DFT results

Within LDA, NbPt2 (Immm, no. 71) is found to have a conventional cell volume of 91.06 Å³ and a number of atoms in the cell of 6.

GaAl7 (P4/mmm, no. 123) was studied in PBE, where its conventional cell volume equals 133.0 Å³ and its number of atoms in the cell equals 8.

In3Te (R-3m, no. 166) was studied in r2SCAN, where its conventional cell volume (hexagonal axes) equals 354.2 Å³ and its number of formula units Z equals 3.

Eu2O2S (P-3m1, no. 164) was studied in SevenNet-0 (machine-learned potential), where its conventional cell volume (5 atoms) equals 92.03 Å³.

Within rigid-ion Morse (force field), BaSrZrTiO6 (Pmmm) is found to have a conventional cell volume of 134.9 Å³ and a number of formula units Z of 1.

Within TM, Ta3C2 (R-3m, no. 166) is found to have a conventional cell volume (hexagonal axes, 15 atoms) of 189.4 Å³.

Within r2SCAN, LaAg2Al10 (Fmmm) is found to have a conventional cell volume of 931.8 Å³, a number of atoms in the cell of 52 and a volume per atom of 17.92 Å³.

Within EAM (force field), Co2Pt2Cu3 (R3m) is found to have a conventional cell volume (hexagonal axes, 21 atoms) of 258.7 Å³ and a volume per atom of 12.32 Å³.

TaNb2Co6Cu3 (Immm) was studied in HSE06, where its conventional cell volume equals 290.5 Å³ and its number of atoms in the cell equals 24.

Within r2SCAN, Mg6NiO8 (Cmmm, no. 65) is found to have a conventional cell volume (Z = 2) of 286.8 Å³.

Within TPSS, MoW2N3 (P-62c, no. 190) is found to have a conventional cell volume (Z = 2) of 122.6 Å³.

Cd3ZnS2Te2 (Pm, no. 6) was studied in Stillinger-Weber (force field), where its conventional cell volume equals 222.9 Å³ and its number of formula units Z equals 1.

Pb2SSe (Pmn21) was studied in LDA, where its conventional cell volume equals 214.4 Å³ and its number of formula units Z equals 2.

Ac2SeTeBr2 (P-3m1) was studied in r2SCAN, where its conventional cell volume equals 192.1 Å³ and its number of formula units Z equals 1.

Sc2RuNi (Fm-3m) was studied in vdW-DF3-opt1, where its conventional cell volume (16 atoms) equals 249.1 Å³ and its volume per atom equals 15.57 Å³.

Na2PbTcCl8 (P2/m, no. 10) was studied in r²SCAN+rVV10, where its conventional cell volume (Z = 1) equals 314.4 Å³.

Within PET-MAD-S 1.6 (machine-learned potential), Ba2TaS2Se2 (I4/mmm, no. 139) is found to have a conventional cell volume of 381.0 Å³, a number of atoms in the cell of 14 and a volume per atom of 27.22 Å³.

Within HSE06, open-framework Si (Si24) is found to have a conventional cell volume (24 atoms) of 519.2 Å³.

Within r²SCAN+D4, YTe3 (Cmcm, no. 63) is found to have a conventional cell volume of 483.0 Å³ and a number of atoms in the cell of 16.

Within PBEsol, Be4Te3Se (P-43m, no. 215) is found to have a conventional cell volume of 166.0 Å³ and a number of formula units Z of 1.

Within r²SCAN+rVV10, LiBeF3 (R-3, no. 148) is found to have a conventional cell volume (hexagonal axes, Z = 36) of 2558 Å³.

PdNi6Ag3Sn2 (P-3m1, no. 164) was studied in SevenNet-0 (machine-learned potential), where its conventional cell volume equals 172.1 Å³ and its number of formula units Z equals 1.

Within PBEsol, cubic WO3 is found to have a conventional cell volume (Z = 1) of 55.25 Å³.

Within r2SCAN, CaCuSi (P6_3/mmc, no. 194) is found to have a conventional cell volume of 120.5 Å³, a number of formula units Z of 2 and a volume per atom of 20.08 Å³.

NbSe7F48 (R-3, no. 148) was studied in HSE06+D3, where its conventional cell volume (hexagonal axes, Z = 3) equals 2498 Å³ and its volume per atom equals 14.87 Å³.

hexagonal NiS was studied in r2SCAN, where its conventional cell volume (4 atoms) equals 52.58 Å³.

Mn2HfMoO8 (Cmmm, no. 65) was studied in PBEsol, where its conventional cell volume equals 249.8 Å³, its number of atoms in the cell equals 24 and its volume per atom equals 10.41 Å³.

LaLuS3 (Pnma) was studied in PBEsol, where its conventional cell volume equals 469.3 Å³, its number of atoms in the cell equals 20 and its volume per atom equals 23.46 Å³.

BaSnP2O8 (C2/m) was studied in MACE-MPA-0 (machine-learned potential), where its conventional cell volume (Z = 2) equals 358.2 Å³.

Within r²SCAN+rVV10, Tl3SbS3 (R3m, no. 160) is found to have a conventional cell volume (hexagonal axes, Z = 3) of 586.1 Å³.

Within MACE-MPA-0 (machine-learned potential), Ni5SnAs2 (Immm, no. 71) is found to have a conventional cell volume (Z = 2) of 222.1 Å³.

Within MACE-MPA-0+D3(BJ) (machine-learned potential), InAl3O6 (Cm) is found to have a conventional cell volume of 213.4 Å³ and a number of formula units Z of 2.